Within PBEsol, TiV3O6 in R3 (remark: other calculations of this phase find no net moment) is found to have a magnetic moment of 1.21 μB/formula unit. Within r2SCAN+rVV10, hexagonal RuSbTe4 in P6_3/mmc, No. 194 (remark: the magnetic order is undecided) is found to have a magnetic moment of 0.39 μB/formula unit. monoclinic FMgO4Ru in C2/m, No. 12 was studied in PBEsol (remark: another spin order may be lower), where its magnetic moment equals 0.99 μB/formula unit. cubic Cs3Ir4Sn4 in I-43m, No. 217 was studied in r2SCAN+rVV10, where its magnetic moment equals 0.00 μB/formula unit. triclinic Bi15O48OsSc16 in P1, No. 1 was studied in r2SCAN (remark: the magnetic order is undecided), where its magnetic moment equals 1.00 μB/formula unit. Within BLYP, cubic FeNb in Pm-3m, No. 221 is found to have a magnetic moment of 1.03 μB/formula unit. Within PBE, hexagonal B2Ir3La in P6/mmm, No. 191 is found to have a magnetic moment of 0.00 μB/formula unit. Within r2SCAN, NdMn6Ge6 in Amm2 (remark: 4f moments left out) is found to have a magnetic moment of 0.00 μB/formula unit.